compound & space group & theory & result \\
\hline
BGa2P3 & P3m1 & PET-OMAD-S (machine-learned potential) & elastic constant C44 53.05 GPa; Poisson's ratio (Hill average) 0.254; Vickers hardness (empirical estimate) 8.681 GPa; longitudinal speed of sound in a polycrystal 6.647 km/s; transverse speed of sound in a polycrystal 3.819 km/s; elastic Debye temperature 490.4 K \\
Mo2N3Ta & P-62m & MACE-MPA-0 (machine-learned potential) & elastic constant C44 147.3 GPa; Poisson's ratio (Hill average) 0.316; longitudinal speed of sound in a polycrystal 7.529 km/s; transverse speed of sound in a polycrystal 3.909 km/s; elastic Debye temperature 598.6 K \\
AlB2N3 & I-4m2 & PET-MAD-S 1.6 (machine-learned potential) & elastic constant C44 249.5 GPa; Poisson's ratio (Hill average) 0.192; Vickers hardness (empirical estimate) 34.75 GPa; longitudinal speed of sound in a polycrystal 13.23 km/s; transverse speed of sound in a polycrystal 8.165 km/s; elastic Debye temperature 1384 K \\
CHfN2Zr2 & P3m1 & PET-OMAD-S (machine-learned potential) & elastic constant C44 176.3 GPa; Poisson's ratio (Hill average) 0.238; longitudinal speed of sound in a polycrystal 6.811 km/s; transverse speed of sound in a polycrystal 3.992 km/s; elastic Debye temperature 576.3 K \\
In3P2N & I-4m2 & PBEsol & elastic constant C44 43.58 GPa; Poisson's ratio (Hill average) 0.316; Vickers hardness (empirical estimate) 5.179 GPa; longitudinal speed of sound in a polycrystal 4.873 km/s; transverse speed of sound in a polycrystal 2.527 km/s; elastic Debye temperature 302.1 K \\
AgMo3 & Pm-3m & LDA & elastic constant C44 170.3 GPa; Poisson's ratio (Hill average) 0.322; longitudinal speed of sound in a polycrystal 6.012 km/s; transverse speed of sound in a polycrystal 3.081 km/s; elastic Debye temperature 416.5 K \\
Al2C2Ca & P-3m1 & SevenNet-l3i5 (machine-learned potential) & elastic constant C44 74.72 GPa; Poisson's ratio (Hill average) 0.197; longitudinal speed of sound in a polycrystal 8.970 km/s; transverse speed of sound in a polycrystal 5.508 km/s; elastic Debye temperature 765.1 K \\
TiTaMo2 & P4mm & EAM (force field) & elastic constant C44 100.2 GPa; Poisson's ratio (Hill average) 0.313; longitudinal speed of sound in a polycrystal 5.437 km/s; transverse speed of sound in a polycrystal 2.839 km/s; elastic Debye temperature 371.2 K \\
Al4AsP3 & R3m & PET-OMAD-S (machine-learned potential) & elastic constant C44 35.99 GPa; Poisson's ratio (Hill average) 0.278; Vickers hardness (empirical estimate) 6.202 GPa; longitudinal speed of sound in a polycrystal 7.012 km/s; transverse speed of sound in a polycrystal 3.886 km/s; elastic Debye temperature 466.8 K \\
AgRhRu2 & P3m1 & PET-OMat-S (machine-learned potential) & elastic constant C44 60.60 GPa; Poisson's ratio (Hill average) 0.296; longitudinal speed of sound in a polycrystal 5.253 km/s; transverse speed of sound in a polycrystal 2.825 km/s; elastic Debye temperature 382.6 K \\
Al2AsGaP2 & I-4m2 & GFN1-xTB (tight binding) & elastic constant C44 45.06 GPa; Poisson's ratio (Hill average) 0.282; Vickers hardness (empirical estimate) 5.248 GPa; longitudinal speed of sound in a polycrystal 5.887 km/s; transverse speed of sound in a polycrystal 3.241 km/s; elastic Debye temperature 385.0 K \\
SiW & Pm-3m & PBEsol & elastic constant C44 98.68 GPa; Poisson's ratio (Hill average) 0.380; longitudinal speed of sound in a polycrystal 5.149 km/s; transverse speed of sound in a polycrystal 2.266 km/s; elastic Debye temperature 316.4 K \\
CuAl3 & Pm-3m & PBEsol & elastic constant C44 30.67 GPa; Poisson's ratio (Hill average) 0.326; longitudinal speed of sound in a polycrystal 6.145 km/s; transverse speed of sound in a polycrystal 3.122 km/s; elastic Debye temperature 424.7 K \\
AgAl & R-3m & PET-OMAD-S (machine-learned potential) & elastic constant C44 34.45 GPa; Poisson's ratio (Hill average) 0.353; longitudinal speed of sound in a polycrystal 4.497 km/s; transverse speed of sound in a polycrystal 2.144 km/s; elastic Debye temperature 283.2 K \\
Ca2Sb & I4/mmm & PBEsol & elastic constant C44 25.72 GPa; Poisson's ratio (Hill average) 0.202; longitudinal speed of sound in a polycrystal 4.536 km/s; transverse speed of sound in a polycrystal 2.771 km/s; elastic Debye temperature 291.0 K \\
TaRhCo2 & P4/mmm & SevenNet-l3i5 (machine-learned potential) & elastic constant C44 82.12 GPa; Poisson's ratio (Hill average) 0.376; longitudinal speed of sound in a polycrystal 4.821 km/s; transverse speed of sound in a polycrystal 2.151 km/s; elastic Debye temperature 306.5 K \\